Calculations on SrCuGa₆ [#123] with DFT-r2SCAN yield a unit-cell volume of 151.1 Å³ and a number of atoms in the cell of 8.

Calculations on GaAsS4 [I-4] with PET-MAD-S 1.6+D3(BJ) (machine-learned potential) yield a unit-cell volume of 280.8 Å³ and a number of formula units Z of 2.

With DFT-r2SCAN, we obtain for LaNbO4 [I41/amd] a unit-cell volume of 395.3 Å³ and a number of formula units Z of 4.

Calculations on Co₄RhNiAl₆ [#44] with DFT-r2SCAN (remark: doubtful) yield a unit-cell volume (24 atoms) of 283.7 Å³.

With DFT-r2SCAN, we obtain for ε-Fe₃C a unit-cell volume of 81.36 Å³ and a number of formula units Z of 2.

With PET-OMAD-S (machine-learned potential), we obtain for Ag2ZnGeS2Se2 [Fmm2] a unit-cell volume (32 atoms) of 719.5 Å³ and a volume per atom of 22.49 Å³.

With DFT (LDA), we obtain for GeSi₅ [#156] a unit-cell volume of 241.5 Å³, a number of atoms in the cell of 12 and a volume per atom of 20.12 Å³.

With MACE-MPA-0+D3(BJ) (machine-learned potential), we obtain for ICl [#14] a unit-cell volume (16 atoms) of 568.4 Å³.

Calculations on CaHCl₂ [#12] with r2SCAN+rVV10 yield a unit-cell volume of 364.8 Å³ and a number of atoms in the cell of 16.

Calculations on CsRbF2 [Fm-3m] with r2SCAN+rVV10 yield a unit-cell volume (16 atoms) of 337.3 Å³ and a volume per atom of 21.08 Å³.

With r2SCAN+rVV10, we obtain for Cs₂HgCd₂Se₄ [#12] a unit-cell volume (18 atoms) of 563.4 Å³ and a volume per atom of 31.30 Å³.

Calculations on RhNiAl₂ [#65] with DFT-HSE06 (remark: doubtful: it relaxed to a cell whose proportions differ from the given one's by over 8%) yield a unit-cell volume of 100.5 Å³ and a number of atoms in the cell of 8.